First-principles data

## Na$_{2}$HgF$_{6}$ (space group Fm$\bar{3}$m, no. 225)
PET-MAD-S 1.6 (machine-learned potential) results
remark: without LO-TO splitting
highest Γ-point phonon frequency: 502 cm^-1